Computed values

* Pb3SeTe2 [Immm]: PET-OMAD-S (machine-learned potential) unit-cell volume 381.6 Å³, number of atoms in the cell 12, volume per atom 31.80 Å³